With an optimally tuned hybrid (PBE-based, with a spin-orbit correction), we obtain for MgGeAs2 in I-42d a calculated direct–fundamental bandgap difference (optimally tuned hybrid functional) of 0.00 eV.

Calculations on NiAs-type MgTe in P6_3/mmc, #194 with an optimally tuned hybrid (PBE-based, with a spin-orbit correction) yield a calculated direct–fundamental bandgap difference (optimally tuned hybrid functional) of 1.35 eV.